First-principles data

Within r²SCAN, Mg2YPd (space group No. 63) is found to have a unit cell volume (Z = 4) of 351.7 Å³.

Within r²SCAN, BiIn2GaO6 (space group No. 146) is found to have a unit cell volume (hexagonal axes, Z = 3) of 376.6 Å³ and a volume per atom of 12.55 Å³.

Sc2NF2Br (space group No. 187) was studied in PET-MAD-S 1.6 (machine-learned potential), where its volume of the conventional unit cell equals 179.1 Å³ and its number of formula units Z equals 2.

Within r2SCAN+rVV10, Cs2CuCdBr5 (space group No. 36) is found to have a conventional cell volume of 1242 Å³, a number of formula units Z of 4 and a volume per atom of 34.49 Å³.

Within r²SCAN, V4Cr3Fe (space group No. 5) is found to have a volume of the conventional unit cell of 191.7 Å³ and a number of atoms in the cell of 16.

Within r²SCAN, Y4Pt2GeAs (space group No. 6) is found to have a unit cell volume (8 atoms) of 182.1 Å³.

Within r²SCAN, Ta6MnGa2 (space group No. 189) is found to have a unit cell volume of 148.6 Å³ and a number of atoms in the cell of 9.

ordered Pt2Ge0.75Si0.25 (space group No. 187) was studied in r²SCAN, where its cell volume V equals 187.5 Å³ and its number of atoms in the cell equals 12.

Within r²SCAN, Li2PbGeS3Se (space group No. 8) is found to have a unit-cell volume (16 atoms) of 348.7 Å³.

Within HSE06+D3(BJ), H5NCl2 (space group No. 44) is found to have a unit cell volume (Z = 2) of 217.9 Å³.

Rb4PaU3S8 (space group R-3m) was studied in r2SCAN+rVV10, where its volume of the conventional unit cell (hexagonal axes) equals 1333 Å³ and its number of formula units Z equals 3.

Ga4AlAsP3Sb (space group No. 8) was studied in GFN1-xTB (tight binding), where its unit cell volume equals 468.6 Å³ and its number of formula units Z equals 2.

Fe3Ni2 (space group P4/mmm) was studied in EAM (force field), where its cell volume (10 atoms) equals 114.3 Å³.

Within GGA-PBEsol, RhSb3 (space group No. 204) is found to have a unit cell volume of 790.7 Å³ and a number of atoms in the cell of 32.

Ra2ZnF6 (space group No. 225) was studied in HSE06, where its unit-cell volume (36 atoms) equals 587.2 Å³.

rutile GeO2 was studied in MACE-MPA-0 (machine-learned potential), where its conventional cell volume (6 atoms) equals 58.37 Å³ and its volume per atom equals 9.728 Å³.

Within GGA-PBEsol, MgTiRh4Zn2 (space group P4/mmm) is found to have a volume of the conventional unit cell of 109.5 Å³ and a number of formula units Z of 1.

Li3Mn2TiS6 (space group C2/m) was studied in r²SCAN, where its unit cell volume (24 atoms) equals 396.5 Å³ and its volume per atom equals 16.52 Å³.

YNbO4 (space group No. 65) was studied in LDA, where its unit-cell volume (12 atoms) equals 154.0 Å³ and its volume per atom equals 12.83 Å³.

TiNb (space group No. 65) was studied in GGA-PBEsol, where its cell volume (4 atoms) equals 67.49 Å³ and its volume per atom equals 16.87 Å³.

Within optPBE-vdW, Nb2W7 (space group P-3m1) is found to have a volume of the unit cell (9 atoms) of 149.4 Å³.

Ti3PtN (space group No. 221) was studied in r²SCAN, where its unit cell volume equals 67.90 Å³ and its number of atoms in the cell equals 5.

Within GGA-PBEsol, AgAuSn8 (space group No. 21) is found to have a volume of the unit cell of 498.7 Å³, a number of formula units Z of 2 and a volume per atom of 24.93 Å³.

BaAu2SnSeS3 (space group No. 1) was studied in r2SCAN+rVV10, where its unit cell volume (8 atoms) equals 213.4 Å³.